{"compound": "Na2Mg(CO3)2", "space_group": "R-3", "method": "rev-vdW-DF2", "unit cell volume (hexagonal axes, 33 atoms) [Å³]": 347.5}
{"compound": "Br6 Co2 Cr1", "space_group": "Pnnm", "method": "PBE+U", "cell volume (Z = 2) [Å³]": 494.6}
{"compound": "S1 Sb2 Se2", "space_group": "C2/m", "method": "DFT-LDA", "unit-cell volume [Å³]": 504.2, "number of formula units Z": 4}
{"compound": "orthorhombic SiS₂", "space_group": "Ibam", "method": "vdW-DF2", "unit-cell volume [Å³]": 317.6, "number of formula units Z": 4, "volume per atom [Å³]": 26.47}